First-principles data

## V3W4Mo4 (C2/m)
r²SCAN results
ρ × λ (worst axis): 11.4 ×10⁻¹⁶ Ω m²

## Bi-II
r2SCAN+rVV10 results
ρ × λ (worst axis): 12.8 ×10⁻¹⁶ Ω m²

## CuAgGa (C2/m, #12)
r²SCAN results
ρ × λ (worst axis): 12.8 ×10⁻¹⁶ Ω m²

## La2Ir3Ga (R-3m, #166)
r²SCAN results
ρ × λ (worst axis): 21.5 ×10⁻¹⁶ Ω m²

## RuRh4In5 (P4/mmm, #123)
r²SCAN results
ρ × λ (worst axis): 26.6 ×10⁻¹⁶ Ω m²

## CaRhSb (Pnma, #62)
r²SCAN results
ρ × λ (worst axis): 27.1 ×10⁻¹⁶ Ω m²

## La3RhCu (P21/c, #14)
r²SCAN results
ρ × λ (worst axis): 42.1 ×10⁻¹⁶ Ω m²

## Y2MgZn6 (P-3m1)
r²SCAN results
ρ × λ (worst axis): 11.2 ×10⁻¹⁶ Ω m²

## Ti3CrCo2 (Cmmm, #65)
r²SCAN results
ρ × λ (worst axis): 12.5 ×10⁻¹⁶ Ω m²
transport spin polarization: 24 %

## Ba5GaBr5 (C2/m, #12)
r2SCAN+rVV10 results
ρ × λ (worst axis): 187 ×10⁻¹⁶ Ω m²

## Ni12ZnSb3 (P4/mmm)
r²SCAN results
ρ × λ (worst axis): 36.9 ×10⁻¹⁶ Ω m²
transport spin polarization: 35 %

## CrPt2Cu (P4/mmm, #123)
r²SCAN results
ρ × λ (worst axis): 12.9 ×10⁻¹⁶ Ω m²
transport spin polarization: 40 %